DFT results

Calculations on Ba3Co2O9 in R-3c (temperature: 300, mass of: Co, mass: 300.0) with Boltzmann equation in r2SCAN, with Co's mass set to 300 (remark: without scattering by spins) yield a lattice thermal conductivity along b at 300 K by the Boltzmann equation in r2SCAN, with one element's mass changed of 2.61 W/(m K) and a lattice thermal conductivity along c at 300 K by the Boltzmann equation in r2SCAN, with one element's mass changed of 1.96 W/(m K).